{"formula": "CuGeAsSe", "sg": "R3m", "xc": "PET-OMat-S (machine-learned potential)", "elastic constant C44 [GPa]": 25.78, "Poisson's ratio (Hill average)": 0.306, "longitudinal speed of sound in a polycrystal [km/s]": 4.256, "transverse speed of sound in a polycrystal [km/s]": 2.251, "elastic Debye temperature [K]": 264.9}
{"formula": "AcSc(BO3)2", "sg": "R-3", "xc": "r2SCAN shifted to the HSE06 gap", "onset of direct absorption at 1 per μm [eV]": 6.84, "calculated onset above band gap [eV]": 0.02, "onset of direct absorption at 10 per μm [eV]": 7.06, "direct absorption at 589 nm [per μm]": 0.00, "efficiency of an ideal solar cell 0.5 μm thick by direct absorption [%]": 0.0}